When triclinic K2Au2SnS4 [P-1] is calculated with optB88-vdW, the volume of the unit cell (18 atoms) is 487.6 Å³.
We ran SevenNet-0 (machine-learned potential) on monoclinic PbScO2F [P2_1/m] and found that its unit cell volume is 165.3 Å³ and its number of atoms in the cell is 10.
When tetragonal HgInGaTe4 [I-4] is calculated with r2SCAN meta-GGA, the unit cell volume is 477.8 Å³, the number of atoms in the cell is 14 and the volume per atom is 34.13 Å³.
When NbRh3 [Pm-3m] is calculated with r2SCAN meta-GGA, the volume of the unit cell (Z = 1) is 57.80 Å³ and the volume per atom is 14.45 Å³.
We ran r2SCAN meta-GGA on inverse perovskite Sr3SnO and found that its unit cell volume (Z = 1) is 136.3 Å³.
We ran DFT-LDA on tetragonal thorium disilicide [I4/mmm] and found that its cell volume V is 117.6 Å³ and its number of formula units Z is 2.
When orthorhombic Ca8N2Bi2TeSe [Amm2] is calculated with DFT (PBEsol), the volume of the unit cell (28 atoms) is 704.8 Å³.
When hexagonal Ni6GeAs2 [P-62m] is calculated with r2SCAN meta-GGA, the volume of the unit cell (9 atoms) is 109.2 Å³ and the volume per atom is 12.13 Å³.